DFT results

At the r2SCAN meta-GGA level, CaRuO3 (P6322) shows an electrons per atom (filled shells, Ru 4d) of 6.0, a band centre from the Fermi level (filled shells, Ru 4d) of -3.78 eV, an electrons per atom (filled shells, O 2p) of 5.0 and a band centre from the Fermi level (filled shells, O 2p) of -4.14 eV.
At the r2SCAN meta-GGA level, PrLuO3 perovskite shows an electrons per atom (filled shells, O 2p) of 4.9 and a band centre from the valence band top (filled shells, O 2p) of -1.87 eV.